r2SCAN + SOC gives electrons in beta-tellurium monoiodide (remark: The undoped crystal's own electrons and holes change the coefficient by 10 μV/K or more up to 10¹⁹ per cm³ at 900 K, and the second set's often at heavier doping and lower temperature too. Those values hang on the gap, and on giving electrons and holes the same relaxation time. r2SCAN usually makes a gap too narrow) a S at carrier concentration 1e+18 cm⁻³ and T = 900 K of -363 μV/K, a S at carrier concentration 1e+19 cm⁻³ and T = 900 K of -402 μV/K, a S at carrier concentration 1e+20 cm⁻³ and T = 900 K of -224 μV/K and a S at carrier concentration 1e+21 cm⁻³ and T = 900 K of -67 μV/K.

DD-r2SCANH+SOC predicts that LaLu3N2Se2F2 [Cm] (under biaxial strain of +1% in the (010) plane) has a computed direct gap Eg,dir of 3.163 eV.

PBEsol gives In2Ag3Au3Sb2 [Pmm2] (1/1 superlattice) a formation energy of -0.04 eV atom⁻¹.

r2SCAN+U predicts that K2NiPd3F12 [P1] has a 2p orbital population per F atom (occupied states) of 5.6 and a centre of gravity of the occupied F 2p states with respect to the top of the valence band of -4.45 eV.

r2SCAN gives Ca5SnS6 [C2/m] (at a temperature of 600 K) a median phonon MFP for thermal transport of 6.9 nm, a median heat-carrier speed of 2.9 km s⁻¹ and a median relaxation time τ of the heat carriers of 2.5 ps.

r2SCAN predicts that VCrGa [P3m1] has a maximum spin moment within an atomic sphere of 2.04 Bohr magnetons.

r2SCAN predicts that ScMgRhCu [F-43m] has a real part of the dielectric constant at a wavelength of 633 nm of -5.7 and a dielectric loss factor ε″ at 633 nm wavelength of 8.2.

r2SCAN gives chalcopyrite CuBSe2 (+1% biaxial strain in (100), no Poisson relaxation) a median optical transition energy of 4.966 eV, an energy relative to the unstrained structure of 2.158 meV/atom and an average in-plane normal stress (+ tensile, − compressive) of 2.103 GPa.

r2SCAN predicts that V5Ir2Pt4 [Pbam] has a formation energy of -0.59 eV atom⁻¹.

MACE-MPA-0 (machine-learned potential) gives Mo2Ru4RhAl [R-3m] a lowest q = 0 optical phonon frequency ν_opt (minus sign if imaginary) of 103.1 cm^-1.

PET-OMAD-S (machine-learned potential) predicts that CdZn2SeTe2 [P2] (uniaxially strained by +1.2% along [010]) has an average volume per atom of 25.2 Å3/atom.

r2SCAN+rVV10 predicts that cubic ErAs(100) grown on SiC(110) (F-43m) has a shortest film–substrate distance of 2.05 angstrom and an interface dipole (ID) of -1.00 eV.

r2SCAN predicts that Ti2AlN MAX phase has a single-axis rms displacement u_rms (Ti, 0 K) of 0.037 angstrom, a single-axis rms displacement u_rms (Al, 0 K) of 0.052 angstrom and a single-axis rms displacement u_rms (N, 0 K) of 0.049 angstrom.

r2SCAN gives ThZr2F12 [C2/m] a compression modulus of 107 GPa.

r2SCAN predicts that the 193Ir Mössbauer spectrum of Hf3Ir2PdAl3 [P-62m] has an isomer shift at Ir nuclei with respect to a metallic Ir absorber of 1.62 mm/s.

r2SCAN+rVV10 predicts that GaGeTe [R-3m] has an exfoliation energy of 15.6 meV/Å^2, an E_exf of 37 meV/atom and a monolayer ionization energy of 5.18 eV.

HSE06 gives NiCrO4·H2O [C2/c] a computed lowest direct bandgap of 3.37 eV.

r2SCAN+rVV10 gives La2ZnRhSe6 [P1] (ISPIN = 1) a calculated density of 6.41 g/cm3 and an E_coh of 4.61 eV atom⁻¹.

r2SCAN+rVV10 gives BaCuSe2 [P4/nmm] a 5p orbital population per Ba atom (occupied states) of 6.0, an occupied Ba 5p band center relative to the Fermi level of -12.66 eV, a 3d orbital population per Cu atom (occupied states) of 9.6, an occupied Cu 3d band center relative to the Fermi level of -2.63 eV, a 4p orbital population per Se atom (occupied states) of 5.1 and an occupied Se 4p band center relative to the Fermi level of -2.46 eV.

r2SCAN gives ScPdSn [P-62m] a real part of the dielectric constant at a wavelength of 633 nm of 8.5 and a dielectric loss factor ε″ at 633 nm wavelength of 22.

r2SCAN gives Mg2Ge2SbAs2P [C2] a compression modulus of 58 GPa.

r2SCAN gives Ag5V2O8 [P1] a formation energy of -1.29 eV atom⁻¹.

r2SCAN+rVV10 shifted to the HSE06 gap predicts that Cs3Ac2NpTe6 [C2/m] has a long-wavelength refractive index of 2.30, an optical dielectric constant of 5.28, an index of refraction n for 589 nm light of 2.49, a long-wavelength birefringence of 0.122, a birefringence Δn at 589 nm of 0.224 and a direct absorption edge (α = 1 μm⁻¹) of 2.43 eV.

PBEsol predicts that CaSn2Se3 [P-3m1] has a compression modulus of 54 GPa.